DFT results

r²SCAN with the coupling to phonons predicts that tetragonal TcZr4 in I4/m (spin-orbit: if heavy) has a Sommerfeld coefficient γ (r2SCAN, SOC-corrected where applicable) of 19.37 mJ/(mol K²).
r2SCAN predicts that tetragonal Zn4RhNi15 in P4/mmm has a magnetic moment of 0.4 μ_B/atom.
r2SCAN predicts that La3Rh2Cu2Ge2Si2 in Immm has a Re(ε) at 633 nm of 2.1 and an imaginary permittivity ε″ at 633 nm of 14.
r2SCAN predicts that Cu2MnSnSeS3 in Cm has a C44 of 33.2 GPa, a C55 of 33.2 GPa, a C66 of 13.4 GPa, a C15 of -0.2 GPa, a C25 of 0.4 GPa and a C35 of 0.5 GPa.